Calculations on electrons in K3Nb3O6(BO3)2 [P31m] with r2SCAN with spin–orbit coupling yield a thermoelectric power at 900 K and a carrier density of 1e+18 cm⁻³ of -658 uV/K, a thermoelectric power at 900 K and a carrier density of 1e+19 cm⁻³ of -461 uV/K, a thermoelectric power at 900 K and a carrier density of 1e+20 cm⁻³ of -272 uV/K and a thermoelectric power at 900 K and a carrier density of 1e+21 cm⁻³ of -122 uV/K.

Calculations on K₂MgZn₃F₁₂ [No. 166] with r2SCAN meta-GGA yield a mean net atomic charge of K from Bader analysis of 0.94 e, a mean net atomic charge of Mg from Bader analysis of 1.79 e, a mean net atomic charge of Zn from Bader analysis of 1.69 e and a mean net atomic charge of F from Bader analysis of -0.73 e.

With r2SCAN meta-GGA, we obtain for La₂Ag₅Al₅ [No. 47] an unscreened Drude plasma frequency ħω_p of 4.49 eV, a minimum unscreened plasma energy over polarizations of 4.07 eV, an energy of the lowest plasmon mode of 11.92 eV, a plasmonic FOM (−Re ε/Im ε) at 633 nm of 0.07, a solar absorptance of an opaque sample of 42 % and a visible light transmission (VLT) through a 10 nm film of 21 %.

Calculations on a neutral oxygen vacancy defect (VO) in Ba₂Ir₃O₈ [No. 12] (oxygen-rich environment) with r2SCAN meta-GGA yield a formation energy of 3.07 eV.

With r2SCAN+U, we obtain for CrNb(P₂O₇)₂ [No. 1] (temperature: 600) (remark: without scattering by spins) a lattice thermal conductivity along the most conductive direction at 600 K (BTE, r2SCAN+U) of 2.79 W m-1 K-1, an orientation-averaged κph at 600 K with all elements monoisotopic (Boltzmann transport, r2SCAN with a Hubbard U correction) of 2.16 W m-1 K-1, a lattice thermal conductivity along the a axis at 600 K from the Boltzmann transport equation with r2SCAN+U of 2.63 W m-1 K-1, a b-axis κL at 600 K from the phonon BTE with r2SCAN+U of 2.19 W m-1 K-1 and a phonon thermal conductivity in the c direction at 600 K from the BTE with r2SCAN+U force constants of 1.87 W m-1 K-1.

With phonons at Γ and the response to a field (r2SCAN), we obtain for LuCoTe [No. 216] (temperature: 300, bands: hse06, carriers: holes, doping: 19) a low-frequency dielectric constant used as input to AMSET of 23.6 and an effective polar phonon energy of 27 meV.

With rVV10, we obtain for HfW₂S₂Se₄ [No. 156] a bulk modulus K of 43 GPa.

With r2SCAN meta-GGA, we obtain for the vacancy-indium pair (VTe–InCd) in zinc-blende CdTe a metastable (2+/3+) triple donor level above the valence band of 0.14 eV, a metastable (+/2+) double donor level above the valence band of 0.00 eV and a metastable (-/0) acceptor level above the valence band of 0.90 eV.

Calculations on CoRhIr₆ [No. 123] with r2SCAN meta-GGA yield a shear modulus of 206 GPa, an elastic modulus (E) of 513 GPa, a Poisson's ratio of 0.25, a mass per unit volume of 19.8 g/cc, a K of 337 GPa and an A^U of 0.24.

With HSE06 hybrid DFT, we obtain for CePaC2 [R-3m] (remark: the magnetic order is undecided) a maximum on-site magnetic moment of 0.93 Bohr magnetons, a net magnetization of 0.17 T and an energy of the lowest non-ferromagnetic order relative to the ferromagnetic state of 1 meV per magnetic atom.

With HSE06 hybrid DFT, we obtain for A15 V₃Ga (applied [110]–[001] shear of +1.8%) (remark: doubtful: the cells may differ in a second way, such as a distortion that only some of them made, so their differences needn't come from the stated change) a frequency of the lowest Γ-point optical mode (negative values denote imaginary frequencies) of -147.3 cm-1.

Calculations on NaZr₂TiF₁₁ [No. 12] with r2SCAN+U yield a second-order elastic constant C46 of -5.9 GPa.

With r2SCAN meta-GGA, we obtain for Sc₃Ni₄ [No. 148] a bulk modulus K of 118 GPa.

Calculations on Ge₄Si [No. 160] with MACE-MPA-0 (machine-learned potential) yield a frequency of the lowest Γ-point optical mode (negative values denote imaginary frequencies) of 50.07 cm-1.

With r2SCAN meta-GGA, we obtain for SrMg₂Zn₂In₂ [No. 166] an electron occupation of the 3d subshell per zinc atom of 10, a centre of gravity of the occupied Zn 3d states with respect to the Fermi energy of -7.64 eV, an electron occupation of the 5s subshell per indium atom of 1.6, a centre of gravity of the occupied In 5s states with respect to the Fermi energy of -6.00 eV, an electron occupation of the 5p subshell per indium atom of 3.8 and a centre of gravity of the occupied In 5p states with respect to the Fermi energy of -2.23 eV.

With r2SCAN meta-GGA, we obtain for In₄GaSb₅ [No. 44] ((001) biaxial strain, ε = +2.4%) (remark: without LO-TO splitting) a highest Γ-point phonon frequency of 195 cm-1.

Calculations on half-Heusler MgAuSn with PBEsol with spin–orbit coupling yield a λe-ph of 0.30, a percentage of the electron-phonon coupling constant λ from the three lowest branches of 43 %, a superconducting Tc of 0.00 K, a superconducting critical temperature Tc (anisotropic calculation) of 0.00 K, a γ (with electron-phonon mass enhancement) of 3.2 mJ/(K² mol of formula units) and an electronic density of states N(EF) for both spin directions of 0.34 per eV per atom.

Calculations on Ba on Hf's site next to Ta on Hf's site in monoclinic HfO2 [P21/c] with HSE06 hybrid DFT (remark: the host may rearrange around Ba_Hf–Ta_Hf(+1); the host may rearrange around Ba_Hf(0)) yield a binding energy of the complex (positive if bound) for Ba_Hf⁰ + Ta_Hf⁺ → (Ba_Hf–Ta_Hf)⁺ of 0.29 eV.

With r2SCAN meta-GGA, we obtain for CaRh6Si4 [P-6m2] a bulk modulus K of 206 GPa.

Calculations on C14H12N2O4S [P21] with r2SCAN+rVV10 yield an electron occupation of the 2p subshell per nitrogen atom of 2.6, a centroid of the occupied N 2p PDOS (E_VBM = 0) of -5.15 eV, an electron occupation of the 3p subshell per sulfur atom of 1.4 and a centroid of the occupied S 3p PDOS (E_VBM = 0) of -6.72 eV.

Calculations on a nitrogen substitutional on sulfur (NS) in Mg₂ZnSeS₂ [No. 36] with r2SCAN with HSE06 band edges yield a number of singly occupied orbitals in the +3 charge state of 0.00, a number of singly occupied orbitals in the 0 charge state of 1 and a number of singly occupied orbitals in the -1 charge state of 0.00.

With r2SCAN meta-GGA, we obtain for a (21̄1̄1)-oriented surface of KLaAg₆Sc₃TaO₁₂ [No. 149] a surface energy of 0.85 J m⁻².

With r2SCAN meta-GGA, we obtain for cubic RbCdF3 [Pm-3m] a bulk modulus K of 66 GPa. Experiment gives it a bulk modulus of 61.4 GPa (cubic perovskite, 298 K, adiabatic, from single-crystal elastic constants, ultrasonic pulse).

With r2SCAN meta-GGA, we obtain for CaY₂RhO₆ [No. 14] (remark: has imaginary modes) a lowest phonon frequency ω_min (imaginary shown as negative) of -41 cm-1.